First-principles data

SrHfO3 (#63) by DFT-r2SCAN → electric field gradient V_zz at Hf -1.64 ×10²¹ V/m², η_Q(Hf) 0.08, magnitude of C_Q(Hf) 134 MHz, Hf NQR frequency ν_NQR (highest line) 28.6 MHz
Fr2AgCmCl6 (#225) by r²SCAN+rVV10 → electric field gradient V_zz at Fr 0.00 ×10²¹ V/m², electric field gradient V_zz at Ag 0.00 ×10²¹ V/m², electric field gradient V_zz at Cm 0.00 ×10²¹ V/m², electric field gradient V_zz at Cl 5.37 ×10²¹ V/m², η_Q(Cl) 0.00, magnitude of C_Q(Cl) 10.6 MHz
Ca5SbP2 (I4/mcm) by r²SCAN+rVV10 → electric field gradient V_zz at Sb -3.74 ×10²¹ V/m², η_Q(Sb) 0.00, magnitude of C_Q(Sb) 49.1 MHz, Sb NQR frequency ν_NQR (highest line) 14.7 MHz, electric field gradient V_zz at P -1.78 ×10²¹ V/m², η_Q(P) 0.19
YICl (C2/m) by r²SCAN+rVV10 → electric field gradient V_zz at Y -2.18 ×10²¹ V/m², η_Q(Y) 0.39, electric field gradient V_zz at I 9.69 ×10²¹ V/m², η_Q(I) 0.31, magnitude of C_Q(I) 161 MHz, I NQR frequency ν_NQR (highest line) 47.5 MHz
C5H5Cl2CuNO (#14) by r²SCAN+rVV10 → electric field gradient V_zz at N 6.37 ×10²¹ V/m², η_Q(N) 0.44, magnitude of C_Q(N) 3.15 MHz, N NQR frequency ν_NQR (highest line) 2.71 MHz, electric field gradient V_zz at Cu -12.8 ×10²¹ V/m², η_Q(Cu) 0.88
NaTlAgCl3 (#11) by r²SCAN+rVV10 → electric field gradient V_zz at Ag -2.19 ×10²¹ V/m², η_Q(Ag) 0.29
AgGa (#166) by DFT-r2SCAN → electric field gradient V_zz at Ag -1.05 ×10²¹ V/m², η_Q(Ag) 0.00, electric field gradient V_zz at Ga -4.17 ×10²¹ V/m², η_Q(Ga) 0.00, magnitude of C_Q(Ga) 17.2 MHz, Ga NQR frequency ν_NQR (highest line) 8.62 MHz
CrNiPd2 (#123) by DFT-r2SCAN → electric field gradient V_zz at Cr -0.60 ×10²¹ V/m², η_Q(Cr) 0.00, magnitude of C_Q(Cr) 2.16 MHz, Cr NQR frequency ν_NQR (highest line) 1.08 MHz, electric field gradient V_zz at Ni -2.41 ×10²¹ V/m², η_Q(Ni) 0.55